First-principles data

We ran r2SCAN on a random alloy of Sn0.881S0.119O2 (space group P42/mnm) and found that its cell volume per atom is 12.2 Å^3/atom.

We ran PBEsol on HfZr2SiC4 (space group P3m1) (at 5 GPa) and found that its cell volume per atom is 14.1 Å^3/atom.